* wurtzite gallium nitride [P63mc, No. 186], Ga-site B complexed with Ga-site Si: r²SCAN binding energy (positive if they attract) (B_Ga(0) + Si_Ga(+1) → B_Ga–Si_Ga(+1)) -0.07 eV
* Ba3TeSe2 [P-3m1, No. 164], at a temperature of 600 K: r2SCAN+rVV10 lattice thermal conductivity 2.4 W/(m K), isotopically pure lattice thermal conductivity 2.4 W/(m K), lattice thermal conductivity in 100 nm grains 2.0 W/(m K), lattice thermal diffusivity 2.2 mm²/s, isochoric heat capacity 1.08 MJ/(m³ K), heat capacity weighted anharmonic linewidth percent of frequency 2.8
* AcCoH6 [R-3m, No. 166]: r²SCAN hole mass (in the ab plane) 12 m_e, hole mass (along c) 12 m_e
* Li5Cr3(PO4)4 [P1]: r2SCAN+U volume 10.6 Å³ per atom
* Sc2Ir3Si5 [Ibam]: r²SCAN plasma frequency 2.47 eV, rms Fermi velocity 3.31 ×10⁵ m/s, resistivity times mean free path 28.5 ×10⁻¹⁶ Ω m², lowest plasma frequency 2.27 eV, highest plasma frequency 2.77 eV, resistivity times mean free path along best axis 24.5 ×10⁻¹⁶ Ω m²
* Ba3Pd4Al2 [C2/m]: r²SCAN field gradient Vzz (Al) 2.68 ×10²¹ V/m², field gradient's asymmetry (Al) 0.16, quadrupole coupling size (Al) 9.50 MHz, highest NQR line (Al) 2.84 MHz
* BaCa2Ag3 [P4/mmm, No. 123]: r²SCAN unscreened plasma energy of free electrons 4.34 eV, least unscreened plasma energy over polarisations 4.28 eV, lowest plasmon 7.01 eV, plasmonic quality −ε1/ε2 at 633 nm 0.06, sunlight absorbed by an opaque piece 37 %, daylight through a 10 nm film 36 %
* Ni7Ir [Fm-3m]: r²SCAN sizes of spin moments (with spin-orbit coupling, Ir) 0.62 μB, net spin moment (with spin-orbit coupling) 6.07 μB per formula unit
* HfPdNiAl(10-10) [P63mc, No. 186], d_slab = 10.8 Å: GAM calculated band gap 0.00 eV
* PbSi5CGe5 [P3m1, No. 156]: GGA-PBEsol density of states within about 0.4 eV of the Fermi level 0.205 states/eV per atom
* Rb2Mg3CdF12 [R-3m, No. 166]: r²SCAN site moments (Cd) 0.31 μB
* HfSiAs [P4/nmm, No. 129]: r²SCAN calculated band gap 0.00 eV
* aluminum monoselenide [P-6m2, No. 187]: r2SCAN+rVV10 vibrational free energy (50 K) 40 meV/atom, vibrational free energy (100 K) 36 meV/atom, vibrational free energy (200 K) 19 meV/atom, vibrational free energy (298 K) -8 meV/atom, vibrational free energy (600 K) -131 meV/atom, vibrational free energy (1000 K) -353 meV/atom
* BaSrSnSe4(110) [Ama2, No. 40], top layer Se, then Se and Se, from the bulk band edges: HSE surface electron affinity 3.66 eV
* BeMn3O6 [R3, No. 146]: GGA-PBEsol formation energy -1.90 eV per atom
* Y5Bi2 [C2/c, No. 15]: r2SCAN+rVV10 net spin moment (with spin-orbit coupling) 2.71 μB per formula unit